Simulation summary

Task: estimate the r²SCAN+rVV10 result for rubidium samarium sulfide (RbSmS2) (R-3m) (at 300 K).
Answer: a-axis phonon thermal conductivity κph 4.7 W/mK, b-axis lattice thermal conductivity 4.7 W/mK and κL,c 2.7 W/mK

Task: estimate the r²SCAN result for silver chromium tin sulfide (Ag2Cr2SnS6) (C2/m) (at 300 K).
Answer: κ_lat 5.8 W/mK, monoisotopic lattice thermal conductivity 5.9 W/mK, κ_lat (grain size 100 nm) 3.5 W/mK, lattice thermal diffusivity αL 3.5 mm²/s, CV/V 1.66 MJ/(m³ K) and heat-capacity-weighted anharmonic phonon linewidth as a percentage of frequency 3.2

Q: What does r²SCAN give for gadolinium sulfide (GdS2) (P2_1/c) (at 300 K)?
A: The a-axis phonon thermal conductivity κph is 2.7 W/mK, the b-axis lattice thermal conductivity is 3.0 W/mK and the κL,c is 2.8 W/mK.

Task: estimate the r²SCAN+rVV10 result for Sr2Ca2As2O (I4/mmm) (at 300 K).
Answer: κ_lat 4.2 W/mK, monoisotopic lattice thermal conductivity 4.3 W/mK, κ_lat (grain size 100 nm) 3.0 W/mK, lattice thermal diffusivity αL 2.7 mm²/s, CV/V 1.59 MJ/(m³ K) and heat-capacity-weighted anharmonic phonon linewidth as a percentage of frequency 1.5

Task: estimate the r²SCAN result for β-NaFeO2-type LiInS2 (at 300 K).
Answer: κ_lat 6.5 W/mK, monoisotopic lattice thermal conductivity 6.5 W/mK, κ_lat (grain size 100 nm) 3.3 W/mK, lattice thermal diffusivity αL 4.0 mm²/s, CV/V 1.60 MJ/(m³ K) and heat-capacity-weighted anharmonic phonon linewidth as a percentage of frequency 1.2
Measurements on it find a thermal conductivity of 0.076 W/(cm K).

Task: estimate the r²SCAN+U result for ZnCrP2O7 (P-1) (at 300 K).
Answer: a-axis phonon thermal conductivity κph 2.8 W/mK, b-axis lattice thermal conductivity 3.5 W/mK and κL,c 2.2 W/mK

Q: What does r²SCAN give for LaZnAsO (R-3m) (at 300 K)?
A: The κ_lat is 6.9 W/mK, the monoisotopic lattice thermal conductivity is 7.0 W/mK, the κ_lat (grain size 100 nm) is 4.0 W/mK, the lattice thermal diffusivity αL is 3.5 mm²/s, the CV/V is 1.95 MJ/(m³ K) and the heat-capacity-weighted anharmonic phonon linewidth as a percentage of frequency is 2.1.

Q: What does r²SCAN+U give for Y2CoGeO6 (P21/c) (at 300 K)?
A: The κ_lat is 6.4 W/mK, the monoisotopic lattice thermal conductivity is 6.4 W/mK, the κ_lat (grain size 100 nm) is 4.4 W/mK, the lattice thermal diffusivity αL is 2.2 mm²/s, the CV/V is 2.91 MJ/(m³ K) and the heat-capacity-weighted anharmonic phonon linewidth as a percentage of frequency is 2.1.

Q: What does r²SCAN+U give for NiMnCr2O6 (R3) (at 300 K)?
A: The κ_lat is 29 W/mK, the monoisotopic lattice thermal conductivity is 30 W/mK, the κ_lat (grain size 100 nm) is 13 W/mK, the lattice thermal diffusivity αL is 9.4 mm²/s, the CV/V is 3.08 MJ/(m³ K) and the heat-capacity-weighted anharmonic phonon linewidth as a percentage of frequency is 0.61.

Task: estimate the r²SCAN result for TiGe2O6 (C2/c) (at 600 K).
Answer: κ_lat 1.8 W/mK, monoisotopic lattice thermal conductivity 1.8 W/mK, κ_lat (grain size 100 nm) 1.7 W/mK, lattice thermal diffusivity αL 0.61 mm²/s, CV/V 2.89 MJ/(m³ K) and heat-capacity-weighted anharmonic phonon linewidth as a percentage of frequency 6.5

Task: estimate the r²SCAN+U result for yttrium iron oxide (Y2FeO5) (Pnma) (at 600 K).
Answer: a-axis phonon thermal conductivity κph 2.3 W/mK, b-axis lattice thermal conductivity 4.3 W/mK and κL,c 2.3 W/mK

Task: estimate the r²SCAN result for BiPdSbO6 (P312) (at 300 K).
Answer: κ_lat 7.1 W/mK, monoisotopic lattice thermal conductivity 7.1 W/mK, κ_lat (grain size 100 nm) 5.0 W/mK, lattice thermal diffusivity αL 3.0 mm²/s, CV/V 2.39 MJ/(m³ K) and heat-capacity-weighted anharmonic phonon linewidth as a percentage of frequency 1.0

Task: estimate the r²SCAN+rVV10 result for bismuth magnesium telluride (Bi4MgTe7) (P-3m1) (at 300 K).
Answer: κ_lat 1.4 W/mK, monoisotopic lattice thermal conductivity 1.4 W/mK, κ_lat (grain size 100 nm) 1.0 W/mK, lattice thermal diffusivity αL 1.1 mm²/s, CV/V 1.21 MJ/(m³ K) and heat-capacity-weighted anharmonic phonon linewidth as a percentage of frequency 3.0

Q: What does r²SCAN+U give for MnHfF6 (R-3) (at 300 K)?
A: The a-axis phonon thermal conductivity κph is 1.7 W/mK, the b-axis lattice thermal conductivity is 1.7 W/mK and the κL,c is 1.9 W/mK.

Task: estimate the r²SCAN result for half-Heusler LiZnN (at 300 K).
Answer: κ_lat 16 W/mK, monoisotopic lattice thermal conductivity 19 W/mK, κ_lat (grain size 100 nm) 11 W/mK, lattice thermal diffusivity αL 4.8 mm²/s, CV/V 3.29 MJ/(m³ K) and heat-capacity-weighted anharmonic phonon linewidth as a percentage of frequency 2.1

Task: estimate the r²SCAN+rVV10 result for calcium cadmium arsenide (Ca2CdAs2) (Cmc2_1) (at 600 K).
Answer: κ_lat 1.1 W/mK, monoisotopic lattice thermal conductivity 1.1 W/mK, κ_lat (grain size 100 nm) 0.87 W/mK, lattice thermal diffusivity αL 0.65 mm²/s, CV/V 1.63 MJ/(m³ K) and heat-capacity-weighted anharmonic phonon linewidth as a percentage of frequency 4.9

Q: What does r²SCAN+rVV10 give for WMoSe3S (P-6m2) (at 300 K)?
A: The a-axis phonon thermal conductivity κph is 68 W/mK, the b-axis lattice thermal conductivity is 68 W/mK and the κL,c is 1.6 W/mK.

Task: estimate the r²SCAN result for copper vanadium oxide (Cu11V6O26) (P-1) (at 300 K).
Answer: a-axis phonon thermal conductivity κph 2.0 W/mK, b-axis lattice thermal conductivity 1.6 W/mK and κL,c 2.5 W/mK

Task: estimate the r²SCAN result for beta-CaSiO3 (P-1) (at 300 K).
Answer: κ_lat 4.6 W/mK, monoisotopic lattice thermal conductivity 4.7 W/mK, κ_lat (grain size 100 nm) 3.3 W/mK, lattice thermal diffusivity αL 2.2 mm²/s, CV/V 2.13 MJ/(m³ K) and heat-capacity-weighted anharmonic phonon linewidth as a percentage of frequency 2.0
Experiment gives it a thermal conductivity of 4.03 W/(m K) (wollastonite, polycrystal, 298 K, average over crystal orientations).

Q: What does r²SCAN give for SrGeV2O8 (C2/c) (at 300 K)?
A: The a-axis phonon thermal conductivity κph is 2.4 W/mK, the b-axis lattice thermal conductivity is 3.9 W/mK and the κL,c is 2.4 W/mK.

Q: What does r²SCAN+U give for Sr2FeO3 (Immm) (at 600 K)?
A: The a-axis phonon thermal conductivity κph is 2.6 W/mK, the b-axis lattice thermal conductivity is 3.9 W/mK and the κL,c is 3.5 W/mK.

Q: What does r²SCAN give for intermetallic MoAl5 (P6_322) (at 600 K) (remark: metallic, and in good metals electrons carry most of the heat; by r2SCAN, their part is 62 W/(m K) at 300 K; the lattice part leaves out scattering by electrons, so may be too high)?
A: The κ_lat is 6.0 W/mK, the monoisotopic lattice thermal conductivity is 6.0 W/mK, the κ_lat (grain size 100 nm) is 4.8 W/mK, the lattice thermal diffusivity αL is 2.3 mm²/s, the CV/V is 2.64 MJ/(m³ K) and the heat-capacity-weighted anharmonic phonon linewidth as a percentage of frequency is 1.7.

Task: estimate the r²SCAN result for TiAs2O7 (C2/c) (at 600 K).
Answer: a-axis phonon thermal conductivity κph 3.5 W/mK, b-axis lattice thermal conductivity 3.0 W/mK and κL,c 3.8 W/mK

Q: What does r²SCAN give for Ti5Si4 (Pnma) (at 600 K) (remark: metallic, and in good metals electrons carry most of the heat; the lattice part leaves out scattering by electrons, so may be too high)?
A: The κ_lat is 4.7 W/mK, the monoisotopic lattice thermal conductivity is 4.8 W/mK, the κ_lat (grain size 100 nm) is 3.7 W/mK, the lattice thermal diffusivity αL is 1.8 mm²/s, the CV/V is 2.64 MJ/(m³ K) and the heat-capacity-weighted anharmonic phonon linewidth as a percentage of frequency is 1.1.

Task: estimate the r²SCAN result for infinite-layer CaCuO2 (at 600 K).
Answer: κ_lat 4.9 W/mK, monoisotopic lattice thermal conductivity 4.9 W/mK, κ_lat (grain size 100 nm) 4.3 W/mK, lattice thermal diffusivity αL 1.4 mm²/s, CV/V 3.39 MJ/(m³ K) and heat-capacity-weighted anharmonic phonon linewidth as a percentage of frequency 7.0

Task: estimate the r²SCAN+rVV10 result for Ba2HfTe2S2 (I4/mmm) (at 300 K).
Answer: κ_lat 3.0 W/mK, monoisotopic lattice thermal conductivity 3.0 W/mK, κ_lat (grain size 100 nm) 2.2 W/mK, lattice thermal diffusivity αL 2.3 mm²/s, CV/V 1.28 MJ/(m³ K) and heat-capacity-weighted anharmonic phonon linewidth as a percentage of frequency 2.4